DFT results

rev-vdW-DF2 predicts that Mn<sub>2</sub>PBr in P3m1 has a unit cell volume of 85.80 Å³, a number of formula units Z of 1 and a volume per atom of 21.45 Å³.
r2SCAN gives Ba<sub>2</sub>HoBiO<sub>6</sub> in R-3 a unit cell volume (hexagonal axes, Z = 3) of 473.4 Å³.
r2SCAN predicts that Ag<sub>2</sub>SiTeO<sub>6</sub> in R3 has a unit cell volume (hexagonal axes) of 368.6 Å³, a number of formula units Z of 3 and a volume per atom of 12.29 Å³.
r2SCAN predicts that BaCu<sub>2</sub>Ga<sub>2</sub>Al in Cmcm has a unit cell volume (Z = 4) of 448.8 Å³ and a volume per atom of 18.70 Å³.